{"formula": "cubic AgBaGeSr", "sg": "No. 216", "xc": "DFT-r2SCAN", "number of electrons in occupied 4p states per Ge atom": 4.0, "occupied Ge 4p band center relative to the Fermi level [eV]": -0.79}
{"formula": "monoclinic NiTeY3", "sg": "No. 12", "xc": "r2SCAN+rVV10", "number of electrons in occupied 4d states per Y atom": 2.1, "occupied Y 4d band center relative to the Fermi level [eV]": -1.79, "number of electrons in occupied 3d states per Ni atom": 8.8, "occupied Ni 3d band center relative to the Fermi level [eV]": -2.06, "number of electrons in occupied 5s states per Te atom": 1.7, "occupied Te 5s band center relative to the Fermi level [eV]": -12.40}
{"formula": "orthorhombic AlGa3IrSr", "sg": "No. 51", "xc": "DFT-r2SCAN", "number of electrons in occupied 3p states per Al atom": 2.0, "occupied Al 3p band center relative to the Fermi level [eV]": -4.42}
{"formula": "monoclinic C3S3Ta4Ti2", "sg": "No. 15", "xc": "DFT-r2SCAN", "number of electrons in occupied 3d states per Ti atom": 2.9, "occupied Ti 3d band center relative to the Fermi level [eV]": -3.38, "number of electrons in occupied 5d states per Ta atom": 3.9, "occupied Ta 5d band center relative to the Fermi level [eV]": -4.47, "number of electrons in occupied 2p states per C atom": 3.3, "occupied C 2p band center relative to the Fermi level [eV]": -5.01}